First-principles data

crystal, space group, case, method, remark, result
BaPt4O8, R-3m, -, r2SCAN, "doubtful: a missing or small moment may come from starting with too little spin, or none", computed bandgap energy 0.0 eV
Ba2RuAgN, "P4/mmm, tetragonal", -, r2SCAN+rVV10, -, B0 65 GPa
BiAsSe3, R3m, at 1 GPa, HSE06+D3(BJ), -, computed bandgap energy 0.5 eV
CoTa2Se5, "Cmcm, orthorhombic", -, r2SCAN + spin-orbit coupling, -, m_orb(Co) for M ∥ b 0.078 Bohr magnetons; orbital moment μL of Co for spins parallel to the a axis 0.073 Bohr magnetons; orbital moment μL of Ta for spins parallel to the a axis -0.018 Bohr magnetons
samarium arsenate, "I41/a, tetragonal", hole-type charge carriers, HSE06, -, maximum PF/τ at 300 K 19 ×10¹⁰ W/(m K² s); maximum PF/τ at 600 K 31 ×10¹⁰ W/(m K² s); maximum PF/τ at 900 K 35 ×10¹⁰ W/(m K² s)
ZnAlSbTe, R3m, "neutral Te vacancy, Te-rich", r2SCAN+rVV10, -, E_form 3.1 eV
SrMgAsBr, "R-3m, rhombohedral", -, r2SCAN+rVV10, -, electron mass m* in the basal (ab) plane 0.31 m₀; electron effective mass me* along the c direction 1.7 m₀
K3Cu8Se6, C2/m, -, r2SCAN, -, CIE L* 57; colour parameter a* -4; color parameter b* 3; chroma (C*ab) 5